Computed values

Crystal & Space group & System & Theory & Remark & Result \\
\hline
Gd$_{3}$Nb$_{0.7}$Sb$_{0.3}$O$_{7}$ & Cmcm & random-alloy phase & r2SCAN meta-GGA & The cell didn't keep the structure that is given, since the atoms of one kind of site moved 0.22 Å together, so its values are those of a distorted form & ⟨Nb–O⟩ bond length 1.99 angstrom; ⟨Sb–O⟩ bond length 1.98 angstrom \\
Nb$_{x}$W$_{1-x}$S$_{2}$ (x = 0.75) & R3m & random-alloy phase & r²SCAN+rVV10 & The cell didn't keep the structure that is given, since the atoms of one kind of site moved 0.49 Å together, its atoms lie 0.40 Å (rms) from their sites and it was strained by 18%, so its values are those of a distorted form & ⟨Nb–S⟩ bond length 2.47 angstrom; ⟨W–S⟩ bond length 2.42 angstrom \\
(Gd$_{x}$Bi$_{1-x}$)$_{2}$Sn$_{2}$O$_{7}$ (x = 0.375) & Fd-3m & random-alloy phase & r2SCAN meta-GGA & The cell didn't keep the structure that is given, since the atoms of one kind of site moved 0.25 Å together, so its values are those of a distorted form & ⟨Gd–O⟩ bond length 2.48 angstrom; ⟨Bi–O⟩ bond length 2.56 angstrom \\